Q: What does PBEsol give for B₄AlNSb₄ (space group R3m)?
A: The unit cell volume (hexagonal axes) is 500.6 Å³ and the number of formula units Z is 3.

Q: What does PET-MAD-S 1.6 (machine-learned potential) give for Si₂GeSn (space group Pmm2)?
A: The unit-cell volume is 96.52 Å³ and the number of formula units Z is 1.

Task: estimate the r²SCAN+rVV10 result for Rb2PbF6 (space group P-3m1).
Answer: conventional cell volume 151.7 Å³ and number of formula units Z 1

Task: estimate the r2SCAN result for ordered In₀.₆Ga₀.₄P₀.₄As₀.₆ (space group Cm).
Answer: volume of the conventional unit cell 499.3 Å³ and number of atoms in the cell 20

Q: What does r2SCAN give for BeSiN2 (space group Cmmm)?
A: The volume of the conventional unit cell (16 atoms) is 137.9 Å³.

Task: estimate the Stillinger-Weber (force field) result for HgZnSSe (space group R3m).
Answer: unit cell volume (hexagonal axes) 288.1 Å³, number of formula units Z 3 and volume per atom 24.01 Å³

Q: What does PET-OMat-S (machine-learned potential) give for Co₇Ir₃ (space group P3m1)?
A: The unit-cell volume (10 atoms) is 122.5 Å³.

Q: What does PBEsol give for Hg₃Se₂S (space group Imm2)?
A: The volume of the conventional unit cell is 331.4 Å³ and the number of formula units Z is 2.

Q: What does PET-OMat-S (machine-learned potential) give for PuGa₃ (space group Pm-3m)?
A: The conventional cell volume (Z = 1) is 78.41 Å³.

Q: What does rSCAN give for GeSn (space group Fm-3m)?
A: The conventional cell volume is 189.4 Å³, the number of formula units Z is 4 and the volume per atom is 23.68 Å³.

Task: estimate the PBEsol result for CaMnNiP₂ (space group I-4m2).
Answer: cell volume V 142.0 Å³ and number of atoms in the cell 10

Task: estimate the r2SCAN result for CuAl₃O₆ (space group R3).
Answer: cell volume V (hexagonal axes) 262.2 Å³, number of formula units Z 3 and volume per atom 8.740 Å³

Task: estimate the MACE-MPA-0 (machine-learned potential) result for SnSi₂Ge₃ (space group P3m1).
Answer: cell volume (6 atoms) 144.4 Å³ and volume per atom 24.07 Å³

Q: What does PBEsol give for Cd₃HgSSeTe₂ (space group Amm2)?
A: The unit cell volume is 484.3 Å³ and the number of formula units Z is 2.

Task: estimate the r²SCAN+rVV10 result for TlAuCl₂F₂ (space group C2/c).
Answer: unit cell volume (Z = 4) 538.1 Å³

Task: estimate the r²SCAN+rVV10 result for CsYMnSe₃ (space group Cmcm).
Answer: unit cell volume (24 atoms) 724.1 Å³

Q: What does PBEsol give for CuAu-ordered GaP₀.₅As₀.₅?
A: The cell volume V is 87.13 Å³ and the number of atoms in the cell is 4.

Task: estimate the rev-vdW-DF2 result for Pd₂Cd₃ (space group P-3m1).
Answer: unit cell volume 100.5 Å³ and number of atoms in the cell 5

Task: estimate the PET-MAD-S 1.6 (machine-learned potential) result for WTi₃C₄ (space group I4/mmm).
Answer: conventional cell volume (Z = 2) 162.8 Å³

Task: estimate the PBEsol result for AlB2-type TaB2 (space group P6/mmm).
Answer: volume of the conventional unit cell 27.15 Å³ and number of formula units Z 1

Q: What does r²SCAN+D3(BJ) give for C₃H₇SbO₂ (space group P-1)?
A: The cell volume is 302.0 Å³ and the number of atoms in the cell is 26.

Q: What does PBEsol give for MgCdHg₂S₄ (space group P4mm)?
A: The volume of the unit cell is 157.5 Å³ and the number of formula units Z is 1.

Q: What does vdW-DF3-opt1 give for MoIr (space group P4/mmm)?
A: The unit-cell volume is 29.37 Å³, the number of formula units Z is 1 and the volume per atom is 14.68 Å³.

Q: What does LAK give for FePtNi₂ (space group C2/m)?
A: The unit cell volume is 104.0 Å³ and the number of formula units Z is 2.